DFT results

[PBEsol] Zn2SeS [P-4m2]: unit-cell volume = 85.37 Å³, number of formula units Z = 1
[PBE] trigonal LuYAl2O6 [P-3m1]: unit-cell volume = 117.0 Å³, number of atoms in the cell = 10, volume per atom = 11.70 Å³
[r2SCAN] tetragonal CuZnPS4 [I-4]: unit-cell volume = 278.6 Å³, number of formula units Z = 2
[rev-vdW-DF2] orthorhombic Cs2(NO3)Br [Imm2]: unit-cell volume (Z = 2) = 345.7 Å³
[LDA] monoclinic K2CaBr4 [C2/m]: unit-cell volume (Z = 2) = 421.5 Å³
[PET-OMat-S (machine-learned potential)] monoclinic Ti3CuAl2 [P2/m]: unit-cell volume (6 atoms) = 93.40 Å³
[PBEsol] orthorhombic Li2B2S5 [Cmcm]: unit-cell volume = 691.2 Å³, number of formula units Z = 4, volume per atom = 19.20 Å³
[PBEsol] cubic ScCo [Pm-3m]: unit-cell volume = 28.98 Å³, number of formula units Z = 1, volume per atom = 14.49 Å³
[GFN1-xTB (tight binding)] rhombohedral Pt3Se4S4 [R3]: unit-cell volume (hexagonal axes) = 583.6 Å³, number of formula units Z = 3, volume per atom = 17.69 Å³
[EAM (force field)] cubic ZrCu5 [F-43m]: unit-cell volume = 310.2 Å³, number of formula units Z = 4
[r2SCAN] tetragonal LaTi2PdAu [I4mm]: unit-cell volume = 215.4 Å³, number of atoms in the cell = 10
[PBE] tetragonal Ga3PAs2 [I-4m2]: unit-cell volume = 272.8 Å³, number of atoms in the cell = 12
[PET-OMAD-S (machine-learned potential)] SrIr3Ga2 [P6/mmm]: unit-cell volume (6 atoms) = 104.2 Å³
[PBE] In3GaSb4 [P-43m]: unit-cell volume = 281.1 Å³, number of formula units Z = 1
[HSE06] orthorhombic Cs2Pd2CoS4 [Fmmm]: unit-cell volume = 967.2 Å³, number of formula units Z = 4, volume per atom = 26.87 Å³
[r2SCAN+D3(BJ)] VSe4 [C2/c]: unit-cell volume (Z = 8) = 946.7 Å³